DFT results

## Al5Fe2V [I4/mmm]
r²SCAN results
largest spin moment within a sphere: 2.40 μB

## Ir3RuFe4 [I4/mmm]
r²SCAN results
largest spin moment within a sphere: 3.31 μB
best other order less best altermagnet: -118 meV per magnetic atom

## MnK4Br6 [R-3c]
r2SCAN+U+rVV10 results
largest spin moment within a sphere: 4.58 μB
mean spin splitting in the top 1 eV of filled states: 0.006 eV
mean spin splitting in the bottom 1 eV of empty states: 0.004 eV
best other order less best altermagnet: -0.1 meV per magnetic atom

## MnLiI3 [C2/m]
r2SCAN+U+rVV10 results
largest spin moment within a sphere: 4.50 μB

## FeBAs2O6 [C2/c]
r2SCAN+U+rVV10 results
largest spin moment within a sphere: 3.95 μB

## PaRaO3 [Pnma]
r²SCAN results
largest spin moment within a sphere: 0.77 μB
mean spin splitting in the top 1 eV of filled states: 0.002 eV
mean spin splitting in the bottom 1 eV of empty states: 0.015 eV
best other order less best altermagnet: 0.7 meV per magnetic atom

## MoCaLi2Cl8 [P-1]
r2SCAN+U+rVV10 results
largest spin moment within a sphere: 1.45 μB

## Al5Co4Mn [P4/mmm]
r²SCAN results
largest spin moment within a sphere: 2.74 μB